Calculated properties

Formula; Space group; System; Functional; Remark; Isotropic part of the surface stress tensor (positive for tension) [N/m]
Ag3(NO3)2(N3); No. 36; (110) surface plane, top layer Ag, then O; r2SCAN; -; 0.2
In2Sn2S3 (110); No. 15; top layer In, then S; r2SCAN+rVV10; -; -0.1
CaCd2P2 (10-11); No. 164; top layer Cd, then P; r2SCAN; -; 0.7
BaNiIn; C2/m; (20-1) surface, ending in Ba over In; r2SCAN; -; -0.2
RbTbSe2; R-3m; (10-11) surface, ending in half a plane of Rb over Se; r2SCAN+rVV10; 4f levels left out; 0.4
MnB4 (manganese tetraboride); No. 71; (110) surface plane, top layer 2 B, then Mn; r2SCAN; -; 1.0
TiPtSi (001); No. 62; top layer Ti, then Si; r2SCAN; -; 3.3
La2ZnTiO6 (lanthanum zinc titanate); No. 14; (010) surface plane, top layer O, then O and La; r2SCAN; -; 1.1
HfNb8; C2/m; (11-3) surface, ending in HfNb8 over HfNb8; r2SCAN; -; 2.3
zincospiroffite (Zn2Te3O8); -; (111) surface plane, top layer Te, then ZnO3; r2SCAN; -; 0.1
La10S19 (100); No. 86; top layer S, then La2S2; r2SCAN; -; 0.4
Hf5TiN6 (001); No. 12; top layer a half-occupied layer of Hf, then 3 N; r2SCAN; -; 1.5
Sc3Rh4Zn (11-20); No. 166; top layer Sc3Rh4Zn, then Sc3Rh4Zn; r2SCAN; -; 2.3
NaY(BH4)4 (sodium yttrium borohydride); No. 20; (110) surface plane, top layer Na, then 3 H; r2SCAN; -; -0.1
Y3Co2Ge4 (100); No. 12; top layer a half-occupied layer of Y, then Ge; r2SCAN; -; 1.2
Ruddlesden-Popper Sr2TiO4; I4/mmm; (101) surface, ending in half a plane of O over Sr; r2SCAN; -; 0.1
Th2Ag (101); No. 140; top layer Th, then Ag; r2SCAN; -; 1.4
Ti5Si3C (0001); No. 193; top layer a half-occupied layer of Ti2C, then Ti3Si3; r2SCAN; -; 0.1
ilmenite-type zinc metatitanate (0001); -; top layer Zn, then 3 O; r2SCAN; -; -2.1
RuIrO4 (100); No. 65; top layer O, then RuIrO2; r2SCAN; -; 0.4
Pd3Te2 (130); No. 63; top layer Pd, then Te; r2SCAN; -; 0.9
La2Y2Sn2O (101); No. 139; top layer a half-occupied layer of YO, then La; r2SCAN; -; 1.0
Hg3BeS4 (001); No. 121; top layer a half-occupied layer of Hg, then 2 S; r2SCAN; -; 0.0
Heusler ScCu2Ga (110); -; top layer ScCu2Ga, then ScCu2Ga; r2SCAN; -; 2.3
In4Se5S (001); No. 12; top layer a half-occupied layer of Se, then Se and In; r2SCAN+rVV10; -; -0.1
Sc4IrZnGa2 (0001); No. 166; top layer a half-occupied layer of Zn, then Sc; r2SCAN; -; 1.2
CaCu5-type LaCu5 (10-11); No. 191; top layer a half-occupied layer of Cu, then Cu and LaCu2; r2SCAN; -; 1.4
Y4Rh3Zn; Pmmm; (011) surface, ending in half a plane of YZn over YRh; r2SCAN; -; 0.3
Cu3Au-type ZrIr3 (110); -; top layer a half-occupied layer of Ir, then ZrIr; r2SCAN; -; 2.0
Ti5Si3 (pentatitanium trisilicide); No. 140; (001) surface plane, top layer a half-occupied layer of Si, then 2 Ti; r2SCAN; -; 0.9
Sr4RhO6 (11-20); No. 167; top layer 2 Sr, then 2 O; r2SCAN; -; 0.1
Sb2S3; P21/m; (011) surface, ending in 2 Sb over S; r2SCAN+rVV10; -; -0.1